Within HSE06, monoclinic Gd3ONSe2 (C2/m, #12) is found to have an electronic part of the relative permittivity (ε_el) of 5.92, a refractive index of 2.43, a birefringence Δn of 0.081, a reflectance R (hν < E_g) of 0.174 and an electronic part of the polarisability (α_el) of 22.2 Å³ per formula unit.
Within TASK, orthorhombic AlZr3S (Cmcm, #63) is found to have a DOS near E_F (about ±0.4 eV) of 0.572 states/eV per atom.
Electrons in tetragonal InRbTe2 (I4/mcm, #140) was studied in r²SCAN+SOC, where its 600 K Seebeck coefficient when doped to 1e+18 carriers per cubic centimeter equals -472 uV/K, its 600 K Seebeck coefficient when doped to 1e+19 carriers per cubic centimeter equals -283 uV/K, its 600 K Seebeck coefficient when doped to 1e+20 carriers per cubic centimeter equals -148 uV/K and its 600 K Seebeck coefficient when doped to 1e+21 carriers per cubic centimeter equals -69 uV/K.
The 121Sb Mössbauer spectrum of tetragonal SnCuSb2 (I-42d, #122) was studied in r²SCAN+rVV10, where its antimony isomer shift referenced to InSb equals -0.52 mm/s, its quadrupole coupling eQV_zz at the Sb site equals 9.10 mm/s, its EFG V_zz (Sb) equals -20.8 ×10²¹ V/m² and its antimony electric field gradient (EFG) asymmetry parameter equals 0.66.